Computed values

compound  space group  theory  result
monoclinic RhPtBi3Te  P2_1  DFT (r2SCAN)  unit cell volume 296.5 Å³; number of formula units Z 2
Ga8Te4Se3S  P3m1  r2SCAN+D3(BJ)  volume of the conventional unit cell 431.0 Å³; number of atoms in the cell 16
tetragonal Ba2CrSbSO5  I4mm  DFT-PBEsol  unit cell volume (Z = 2) 291.2 Å³
Heusler Ni2ZrAl  -  MACE-MPA-0 (a learned potential that was trained on PBE), at its own relaxed structure and not DFT's  cell volume (Z = 4) 230.2 Å³
orthorhombic LiCa6Ni2  Immm  DFT (r2SCAN)  unit cell volume 1075 Å³; number of formula units Z 4
tetragonal MnFePt  I4mm  DFT-PBE  cell volume (6 atoms) 81.09 Å³
wurtzite MgTe  P63mc  DFT (r2SCAN)  unit cell volume 135.2 Å³; number of formula units Z 2; volume per atom 33.81 Å³
monoclinic InAlS3  Cm  PBE+D3(BJ)  unit cell volume 207.0 Å³; number of atoms in the cell 10; volume per atom 20.70 Å³
tetragonal AgCu2VSe4  P-42m  mBEEF  unit cell volume (Z = 1) 192.6 Å³; volume per atom 24.07 Å³
NbIrSi  Pnma  PET-MAD-S 1.6 (machine-learned potential)  unit-cell volume (12 atoms) 176.8 Å³
monoclinic Ba2HgO2Cl2  C2/m  SCAN+rVV10  volume of the unit cell 340.8 Å³; number of atoms in the cell 14
orthorhombic Fe3Co2Pt4Ni  Pmm2  DFT-PBEsol  conventional cell volume 127.7 Å³; number of formula units Z 1
tetragonal SrMg2Pb2  I4/mmm  PET-MAD-S 1.6 (machine-learned potential)  volume of the unit cell (10 atoms) 308.9 Å³
cubic MoGa12  Im-3m  DFT (r2SCAN)  unit cell volume (Z = 2) 460.5 Å³
tetragonal Nb5Mo4Fe  P4/mmm  DFT (r2SCAN)  unit cell volume 163.4 Å³; number of atoms in the cell 10
orthorhombic Sr2LaScO5  P2_12_12  DFT (r2SCAN)  unit cell volume 557.6 Å³; number of formula units Z 4; volume per atom 15.49 Å³
trigonal AuAg2SnBi  P3m1  WC  unit-cell volume (Z = 1) 118.1 Å³
tetragonal YPd2Si2  I4/mmm  DFT (r2SCAN)  volume of the conventional unit cell 169.6 Å³; number of atoms in the cell 10; volume per atom 16.96 Å³
tetragonal BaNdV2O5  P4/mmm  MACE-MPA-0 (machine-learned potential)  unit cell volume (9 atoms) 127.1 Å³
rhombohedral Pb5Sn2S5Se2  R3m  PET-OMAD-S (machine-learned potential)  volume of the unit cell (hexagonal axes) 1087 Å³; number of formula units Z 3; volume per atom 25.89 Å³
monoclinic W2ReO8F  C2/m  DFT-PBEsol  volume of the conventional unit cell (24 atoms) 329.0 Å³
PdZn  Pmmn  rev-vdW-DF2  unit cell volume (4 atoms) 58.72 Å³
rhombohedral BPS3  R-3  r2SCAN+rVV10  volume of the conventional unit cell (hexagonal axes) 573.3 Å³; number of formula units Z 6
Rh2S3  Pbcn  DFT-PBE  cell volume 318.4 Å³; number of formula units Z 4
marcasite-type RuN2  -  MACE-MPA-0 (machine-learned potential)  unit cell volume 56.35 Å³; number of atoms in the cell 6
CaHfNbIr2  I-4m2  DFT (r2SCAN)  conventional cell volume 212.3 Å³; number of formula units Z 2
monoclinic Ga4Al2P5Sb  Pm  DFT-PBEsol  unit cell volume (Z = 1) 258.1 Å³
Li2MgSb  P4/mmm  PBE+D3(BJ)  conventional cell volume 73.45 Å³; number of formula units Z 1
tetragonal LaCuSb2  P4/nmm  DFT-PBEsol  cell volume 192.1 Å³; number of atoms in the cell 8; volume per atom 24.01 Å³
Cd2Zn3S5  Cm  Stillinger-Weber (force field)  unit-cell volume 433.4 Å³; number of formula units Z 2; volume per atom 21.67 Å³
beta-K2CO3  -  DFT-PBE  conventional cell volume 397.0 Å³; number of formula units Z 4
CuAl2-type Zr2Ni  -  DFT (r2SCAN)  unit cell volume (12 atoms) 219.7 Å³; volume per atom 18.31 Å³